DFT results

W-Rh-Co compound WRh$_{2}$Co (Ama2) / r2SCAN / density of states within about 0.4 eV of the Fermi level: 0.569 states/eV per atom / spin polarisation near the Fermi level: -6.55 % / largest spin moment on one atom: 1.399 μB
Ti-Rh-Pt-In compound TiRhPtIn (I$\bar{4}$m2), (001) slab, TiIn-terminated, with RhPt beneath and, on the other side, RhPt-terminated, with TiIn beneath / r2SCAN / mean surface energy: 2.04 J/m² / mean tensile surface stress averaged over directions: 1.5 N/m
barium palladium gold phosphide (Ba$_{8}$PdAu$_{2}$P) (P2/m) / r2SCAN / mean Bader charge (Ba): 0.93 e / mean Bader charge (Pd): -1.84 e / mean Bader charge (Au): -1.82 e / mean Bader charge (P): -1.98 e
barium lanthanum lutetium oxide (BaLaLuO$_{2}$) (P4/mmm), (1+1) SL / SOGGA / density of states within about 0.4 eV of the Fermi level: 0.761 states/eV per atom
Sr-Rh-Ga compound Sr$_{3}$Rh$_{4}$Ga$_{2}$ (C2/m) / r2SCAN / resistivity times mean free path along worst axis: 45.7 ×10⁻¹⁶ Ω m²
Cu-Pt compound Cu$_{3}$Pt (R$\bar{3}$m), keeping the Cu$_{3}$Ni lattice / r2SCAN / lowest optical phonon at the zone centre (negative if imaginary): -35.96 cm⁻¹
Y-Pd-Cu compound Y$_{2}$Pd$_{2}$Cu (Immm) / r2SCAN / elastic constant (C44): 13.2 GPa / elastic constant (C55): 15.2 GPa / elastic constant (C66): 44.9 GPa
La8FeRh2 (C2/m) / r2SCAN / magnetic moment: 0.00 μB/atom
Ca$_{3}$Pd$_{9}$GeB$_{2}$ (P$\bar{3}$m1) / r2SCAN / electrons per atom (filled shells, B 2p): 2.5 / band centre from the Fermi level (filled shells, B 2p): -4.44 eV
beta-Ga2O3 (C2/m), Li on Ga's site next to Li on Ga's site / PBE0 (remark: the host may rearrange around Li_Ga–Li_Ga(+1)) / transition level above valence band (+1/0): 1.48 eV
calcium cobalt scandium oxide (Ca$_{3}$CoScO$_{6}$) (R$\bar{3}$c) / r²SCAN+U / electronic permittivity: 4.33 / ionic permittivity: 9.37 / refractive index: 2.08 / birefringence: 0.192 / reflectance below the gap: 0.123 / electronic polarisability: 15.9 Å³ per formula unit
Na4EuSi2Se6 (C2) / r²SCAN+rVV10 / theoretical band gap: 0.80 eV
Cd$_{4}$As$_{2}$Br$_{3}$ (Pa$\bar{3}$) / PBEsol / theoretical least direct gap: 1.03 eV
Mg-Pt-In compound Mg$_{4}$Pt$_{15}$In (P4/mmm) / r2SCAN / nearest neighbours (Mg–Pt): 2.77 Å / nearest neighbours (Pt–Pt): 2.77 Å / nearest neighbours (Pt–In): 2.79 Å
Pd-Pt-Ga compound PdPt$_{2}$Ga$_{2}$ (R$\bar{3}$m) / r2SCAN / bulk modulus: 180 GPa
RuZnSn4 (I4/mcm) / r2SCAN / shear modulus: 51.3 GPa / Young's modulus: 130 GPa / Poisson ratio: 0.26 / density: 8.48 g/cm³ / hydrostatic bulk modulus: 90.8 GPa / universal anisotropy index: 0.38